Simulation summary

When a sheet of HfPtSSe3 (#8) (1L) is calculated with PBE+D3(BJ), the cleaving energy is 0.5 J m-2. We ran PBE+D3(BJ) on a sheet of ZrTaS4 (#10) (2L) and found that its cleaving energy is 0.5 J m-2. When a sheet of TiSnSe4 (P2/m) (2 layers) is calculated with rVV10, the cleaving energy is 0.4 J m-2. We ran DFT (LDA) on a sheet of CdCl2 (P-4m2) (3 layers) and found that its cleaving energy is 0.3 J m-2. We ran MACE-MPA-0+D3(BJ) (machine-learned potential) on a sheet of monoclinic InSe (C2/m) (4 layers) and found that its cleaving energy is 0.5 J m-2. When a sheet of niobium disulfide (#194) (2L) is calculated with PBE+D3(BJ), the cleaving energy is 0.6 J m-2. We ran rVV10 on a sheet of 1T-hafnium disulfide (3L) and found that its cleaving energy is 0.4 J m-2. When a sheet of ordered InTe0.5Se0.5 (#160) (2L) is calculated with r2SCAN+D3(BJ), the cleaving energy is 0.3 J m-2. We ran PET-MAD-S 1.6+D3(BJ) (machine-learned potential) on a sheet of Cu2WS2Se2 (#35) (1L) and found that its cleaving energy is 0.4 J m-2. We ran PET-OMat-S+D3(BJ) (machine-learned potential) on a sheet of WMoS2Se2 (#8) (1L) and found that its cleaving energy is 0.5 J m-2. We ran PBE+D3(BJ) on a sheet of Nb2WMoS8 (#8) (1L) and found that its cleaving energy is 0.6 J m-2. We ran vdW-DF-cx on a sheet of C (R-3m) (3 layers) and found that its cleaving energy is 0.8 J m-2.